Calculated properties

formula & space group & theory & result \\
\hline
claudetite (arsenic(III) oxide) & P2$_1$/c & HSE06+D3 & conventional cell volume (Z = 4) 305.0 Å³; volume per atom 15.25 Å³ \\
ideal beta-cristobalite GeO2 & Fd-3m & WC & conventional cell volume (Z = 8) 502.4 Å³ \\
Cd5Mg2Te7 & R3m & PET-OMat-S (machine-learned potential) & conventional cell volume (hexagonal axes, 42 atoms) 1505 Å³; volume per atom 35.83 Å³ \\
HfTa4Ti3Si4 & Amm2 & MACE-MPA-0 (machine-learned potential) & conventional cell volume 389.9 Å³; number of formula units Z 2 \\
trigonal Ag$_8$InAl$_7$O$_{16}$ & P$\bar{3}$m1 & HSE06 & conventional cell volume (32 atoms) 367.7 Å³ \\
tetragonal UAg$_2$Ge$_2$ & I4/mmm & PBE & conventional cell volume 200.1 Å³; number of atoms in the cell 10 \\
rhombohedral BaSrPtZn & R3m & PBEsol & conventional cell volume (hexagonal axes, Z = 3) 405.2 Å³; volume per atom 33.77 Å³ \\
hexagonal PtAl & P6$_3$/mmc & r2SCAN & conventional cell volume 66.44 Å³; number of atoms in the cell 4 \\
tetragonal Rh$_5$Cd & P4/mmm & r2SCAN & conventional cell volume (Z = 1) 87.26 Å³; volume per atom 14.54 Å³ \\
Tm2Co3Si5 & C2/c & r2SCAN & conventional cell volume (40 atoms) 570.0 Å³ \\
orthorhombic FePt$_2$Mn & Cmmm & r2SCAN & conventional cell volume (8 atoms) 116.2 Å³; volume per atom 14.53 Å³ \\
vacancy-ordered double perovskite Rb2WCl6 & Fm-3m & PBE & conventional cell volume (36 atoms) 1058 Å³ \\
monoclinic Mg$_3$In$_2$N$_4$ & C2/c & PBE & conventional cell volume 498.2 Å³; number of atoms in the cell 36 \\
hexagonal BaNb$_4$O$_{11}$ & P6$_3$22 & r2SCAN & conventional cell volume (Z = 2) 433.0 Å³ \\
triclinic C$_{16}$H$_8$Fe$_3$N$_2$O$_9$S$_2$ & P$\bar{1}$ & r2SCAN+rVV10 & conventional cell volume 1021 Å³; number of formula units Z 2 \\
BaCaRu2O6 & Pmn21 & PBEsol & conventional cell volume 238.5 Å³; number of formula units Z 2 \\
ZrNbFe2 & Amm2 & PBEsol & conventional cell volume (Z = 2) 117.7 Å³ \\
monoclinic InTaS$_4$ & P2$_1$ & r2SCAN+rVV10 & conventional cell volume (Z = 2) 276.6 Å³ \\
VCr2 & I4/mmm & HSE06 & conventional cell volume (6 atoms) 69.86 Å³; volume per atom 11.64 Å³ \\
monoclinic Na$_2$HoTmSe$_4$ & P2/m & r2SCAN+rVV10 & conventional cell volume 196.5 Å³; number of atoms in the cell 8 \\
cubic chromium disulfide & Pa$\bar{3}$ & r2SCAN & conventional cell volume 192.1 Å³; number of atoms in the cell 12 \\
hexagonal B$_2$NAs & P$\bar{6}$m2 & rev-vdW-DF2 & conventional cell volume 53.64 Å³; number of formula units Z 1; volume per atom 13.41 Å³ \\
antifluorite magnesium germanide & - & r2SCAN+rVV10 & conventional cell volume (Z = 4) 256.3 Å³ \\
cubic WNi$_3$ & Pm$\bar{3}$n & PET-OMAD-S (machine-learned potential) & conventional cell volume (Z = 2) 93.75 Å³; volume per atom 11.72 Å³ \\